DFT results

Crystal & Symmetry & Method & Result \\
\hline
Mg2Ge2PAs3 & P1 & r²SCAN & volume of the unit cell 191.5 Å³; number of formula units Z 1 \\
NiS & P42/m & r²SCAN & unit cell volume 230.6 Å³; number of atoms in the cell 16; volume per atom 14.41 Å³ \\
tetragonal Mg4Ag4Bi3Sb & #107 & GGA-PBEsol & conventional cell volume (Z = 2) 546.0 Å³ \\
trigonal Ta2TiCo9 & #164 & PET-MAD-S 1.6 (machine-learned potential) & unit cell volume (Z = 1) 137.8 Å³ \\
monoclinic Sr3TeO6 & #14 & HSE & volume of the conventional unit cell (20 atoms) 296.8 Å³ \\
tetragonal K2Ba2OTe2 & #139 & r²SCAN & cell volume V 477.5 Å³; number of atoms in the cell 14 \\
monoclinic RbMn2S4 & #10 & GGA-PBE & unit cell volume 158.0 Å³; number of formula units Z 1 \\
La2S3 & Pnma & GGA-PBE & unit cell volume 504.4 Å³; number of atoms in the cell 20 \\
monoclinic CaBiNiSbO6 & #7 & HSE & volume of the conventional unit cell 242.8 Å³; number of formula units Z 2; volume per atom 12.14 Å³ \\
tetragonal Sb2TaMoO8 & #82 & GGA-PBE & volume of the conventional unit cell (Z = 2) 315.9 Å³ \\
hexagonal BP & #187 & rev-vdW-DF2 & volume of the unit cell 63.58 Å³; number of atoms in the cell 4 \\
scheelite-type RbTcO4 & #88 & revPBE & volume of the unit cell (Z = 4) 533.5 Å³; volume per atom 22.23 Å³ \\
trigonal Ga4TeSeS2 & #156 & PET-OMAD-S+D3(BJ) (machine-learned potential) & unit cell volume 182.4 Å³; number of formula units Z 1 \\
delta′-NbN & P63/mmc & PET-OMAD-S (machine-learned potential) & volume of the conventional unit cell 41.81 Å³; number of formula units Z 2; volume per atom 10.45 Å³ \\
rhombohedral Ca4Pt3 & #166 & r²SCAN & unit cell volume (hexagonal axes) 499.1 Å³; number of formula units Z 3 \\
cubic Ta6Fe8Ni8Ge7 & #225 & GGA-PBE & unit-cell volume 1498 Å³; number of formula units Z 4 \\